First-principles data

BiPb$_2$TaO$_6$ [No. 25] was studied in MACE-MPA-0 (machine-learned potential), where its cell volume V (Z = 1) equals 177.4 Å³ and its volume per atom equals 17.74 Å³. Within rigid-ion Morse (force field), SnGeSi$_2$O$_8$ [No. 47] is found to have a volume of the conventional unit cell of 113.9 Å³ and a number of formula units Z of 1. K$_2$PdSe$_2$ [No. 71] was studied in HSE06, where its unit cell volume equals 273.5 Å³ and its number of atoms in the cell equals 10. ZnSe was studied in LDA, where its volume of the unit cell (Z = 4) equals 173.6 Å³. MgHg$_4$S$_5$ [No. 82] was studied in PBEsol, where its conventional cell volume (20 atoms) equals 497.1 Å³ and its volume per atom equals 24.86 Å³. Within r2SCAN, HfFeP$_6$ [No. 12] is found to have a unit cell volume of 550.4 Å³ and a number of atoms in the cell of 32. TaV4N5 [C2] was studied in r2SCAN, where its unit cell volume equals 180.0 Å³ and its number of formula units Z equals 2. Ti4Sb4Te3Se [C2] was studied in PET-MAD-S 1.6 (machine-learned potential), where its volume of the conventional unit cell equals 552.2 Å³, its number of atoms in the cell equals 24 and its volume per atom equals 23.01 Å³.